| formula | symmetry | theory | result | lab value |
|---|---|---|---|---|
| LiZr2Co4Pd2In3 | Immm | r²SCAN | E_f -0.34 eV atom⁻¹ | - |
| Pt₃O₄ | Pm-3n | r²SCAN | modulus of rigidity 62.5 GPa; Young's modulus 173 GPa; transverse contraction ratio 0.38; crystal density 12.3 g cm⁻³; B 240 GPa; elastic anisotropy (universal index) 0.21 | Pt3O4 (cubic): density 12.3 g/cm³ |